DFT results

## TiBrCl3 in Pmn21, #31
r2SCAN+rVV10 results
cell volume: 302.9 Å³
number of atoms in the cell: 10

## Mn3FeRh4 in Pmmm
r2SCAN meta-GGA results
cell volume (8 atoms): 111.1 Å³

## Ba2CaIn2Bi4 in C2/m
r2SCAN+rVV10 results
cell volume: 625.3 Å³
number of atoms in the cell: 18

## NiScS2 in P3m1, #156
r2SCAN meta-GGA results
cell volume: 68.68 Å³
number of atoms in the cell: 4

## NaNbN2 in R-3m, #166
MACE-MPA-0 (machine-learned potential) results
cell volume (hexagonal axes, 12 atoms): 148.4 Å³

## YMn2Co in Pnma, #62
r2SCAN meta-GGA results
cell volume (16 atoms): 280.8 Å³

## CdV2O6 in P-31m, #162
r2SCAN meta-GGA results
cell volume (Z = 1): 101.2 Å³
volume per atom: 11.25 Å³

## CuAl6 in C2/m, #12
PET-OMAD-S (machine-learned potential) results
cell volume (Z = 2): 215.1 Å³
volume per atom: 15.36 Å³

## Bi3Mn3O11 in Pn-3
r2SCAN+U results
cell volume: 756.2 Å³
number of atoms in the cell: 68
volume per atom: 11.12 Å³

## SrAg5 in F-43m, #216
DFT (PBEsol) results
cell volume (24 atoms): 481.3 Å³

## Pd6InSn in Fm-3m
PET-OMat-S (machine-learned potential) results
cell volume (Z = 4): 526.8 Å³

## Rb3GaH6 in Fm-3m, #225
WC results
cell volume (Z = 4): 676.4 Å³